Rb2GaAlSn4 (space group I-42d) by r2SCAN → M$_{tot}$ per f.u. 0.00 Bohr magnetons
Co-Ni-Pt-Cu compound Co$_{2}$Ni$_{3}$Pt$_{5}$Cu$_{6}$ (space group P1, No. 1) by PBEsol (remark: another spin order may be lower) → magnetic moment 5.82 μB per formula unit
LiFeO2 (space group Pbcn) by r2SCAN+U → magnetic moment 0.00 μB/formula unit
InAcTe2 (space group Fm-3m) by r2SCAN → total spin moment 0.00 μB/formula unit
In6SnO7(OH)7 (space group P1) by r2SCAN → magnetic moment per formula unit 0.00 μB
Tl$_{2}$Hg$_{3}$Ge$_{2}$Se$_{8}$ (space group C2, No. 5) by r2SCAN+rVV10 → total magnetization 0.00 μB per formula unit
V4ZnC2Sb (space group P-6m2) by r2SCAN → magnetic moment per formula unit 0.00 μB
Fe-Rh-Co compound FeRhCo$_{2}$ (space group I$\bar{4}$m2, No. 119) by r2SCAN (remark: another spin order may be lower) → total magnetic moment 7.64 μB/formula unit
Ba$_{3}$Ge$_{2}$ (barium germanide) (space group R$\bar{3}$, No. 148) by r2SCAN (remark: the magnetic order is undecided) → total magnetic moment 0.27 μB/formula unit
Cs$_{2}$MnBr$_{6}$ (cesium manganese bromide) (space group Fm$\bar{3}$m, No. 225) by PBE → total magnetic moment per formula unit 0.00 μB
L21 Ni$_{2}$NbAl by r2SCAN+rVV10 → total magnetic moment 0.00 μB per formula unit
CaThSe$_{2}$ (calcium thorium selenide) (space group I4$_{1}$/amd, No. 141) by r2SCAN → net moment per formula unit 0.00 μB
Sr$_{5}$Fe$_{2}$V$_{3}$O$_{14}$ (strontium iron vanadium oxide) (space group P$\bar{3}$m1, No. 164) by r2SCAN (remark: another spin order may be lower) → total spin moment per formula unit 8.76 μB
Li-Fe-Ga compound LiFe$_{2}$Ga$_{4}$ (space group I4/mmm, No. 139) by r2SCAN → magnetic moment 0.00 μB/formula unit
Co-Ni-Ga compound Co$_{2}$NiGa (space group P4/mmm, No. 123) by r2SCAN → total magnetic moment per formula unit 0.00 μB
Co-Rh-Ni-Cu compound CoRhNi$_{2}$Cu$_{3}$ (space group P2$_{1}$/m, No. 11) by PBEsol (remark: another spin order may be lower) → total magnetic moment 3.27 μB/formula unit
RaAgSeF (space group Cmme, No. 67) by HSE06 → total magnetic moment per formula unit 0.00 μB
Ti-Cu-Ag compound TiCu$_{3}$Ag$_{5}$ (space group Imm2, No. 44) by PBEsol (remark: another spin order may be lower) → total magnetic moment per formula unit 0.75 μB
Na4NiOF4 (space group Pmmn) by r2SCAN+U → total magnetization 0.00 μB per formula unit
NaNi$_{2}$CoO$_{4}$ (sodium nickel cobalt oxide) (space group Cmmm, No. 65) by r2SCAN+U+rVV10 → magnetic moment 0.00 μB per formula unit
Hf$_{2}$Zr$_{2}$Si$_{7}$P (space group C2/m, No. 12) by r2SCAN → M$_{tot}$ per f.u. 0.00 Bohr magnetons
HfO(SO$_{4}$) (space group C2/c, No. 15) by r2SCAN → magnetic moment per formula unit 0.00 μB
Li$_{4}$MnCr$_{3}$O$_{8}$ (lithium manganese chromium oxide) (space group C2/m, No. 12) by r2SCAN+U → total spin moment 0.00 μB/formula unit
FeIr3 (space group P4/mmm) by BEEF-vdW → total magnetic moment per formula unit 0.00 μB